DFT results

PBE run on ZrV₂ (space group P6₃/mmc, no. 194) finished: density = 6.46 g/cm³, cohesive energy = 5.63 eV/atom, states at Fermi level = 1.72 per eV per atom; vs lab value: ZrV2 (Fd-3m): density 6.4 g/cm³
WC run on AlN finished: electron effective mass = 0.30 electron masses
PET-OMAD-S (machine-learned potential) run on CuPt-ordered InGaP₂ (space group R3m, no. 160) finished: formation energy = -0.27 eV per atom
r2SCAN+rVV10 run on RbGeCl₃ (space group R3m, no. 160) finished: density = 2.98 g/cm³, energy above competing phases = 36 meV/atom, cohesive energy = 3.29 eV/atom
r2SCAN+rVV10 run on SrSn2Se4 (space group Ama2) finished: density = 4.99 g/cm³, energy above competing phases = 69 meV/atom, cohesive energy = 3.75 eV/atom; vs lab value: SrSn2Se4 (orthorhombic): density 5.245 g/cm³ (X-ray density)
r2SCAN run on NaMg₂Sb₂ (space group P3̄m1, no. 164), non-spin-polarized finished: volume = 28.8 Å³ per atom
PBEsol run on KTaO3 (space group Pm-3m), +1% biaxial strain in the (001) plane finished: lowest optical phonon at the zone centre (negative if imaginary) = -100.7 cm⁻¹
r2SCAN run on WRe (space group Pm3̄m, no. 221) finished: lowest optical vibration at Γ = 71 cm⁻¹, highest vibration at Γ, without the longitudinal shift = 71 cm⁻¹
optB86b-vdW run on B₂AlN₃ (space group I4̄m2, no. 119) finished: hole mass (harmonic mean over directions) = 0.803 m_e
r2SCAN run on K₄Au₇Ge₂ (space group R3̄m, no. 166) finished: density = 8.14 g/cm³, energy above competing phases = -42 meV/atom, cohesive energy = 3.08 eV/atom, states at Fermi level = 0.23 per eV per atom
r2SCAN run on TlCuHfS₃ (space group Cmcm, no. 63) finished: Fröhlich coupling α of the electrons = 1.87, binding of the electrons' large polaron = 47.9 meV, Fröhlich coupling α of the holes = 2.12, binding of the holes' large polaron = 52.7 meV, mean energy of the longitudinal polar phonons = 26 meV, electronic permittivity behind the polarons = 8.73
r2SCAN run on CeOsPN (space group P4/nmm) finished: density = 9.80 g/cm³, energy above competing phases = 297 meV/atom, cohesive energy = 5.95 eV/atom, states at Fermi level = 0.88 per eV per atom
r2SCAN run on CuAu-ordered AlGaAs₂ finished: calculated smallest direct gap = 1.548 eV
PBE+D3(BJ) run on BaCO₃ (space group R3m, no. 160) (remark: doubtful) finished: hole mass (harmonic mean over directions) = 2.594 m_e
PBE run on K₂Cd₂O₃ (space group P2₁/c, no. 14) finished: calculated least direct gap = 0.66 eV
r2SCAN+rVV10 run on BaH₂S₂ (space group Cmc2₁, no. 36) finished: volume = 22.2 Å³ per atom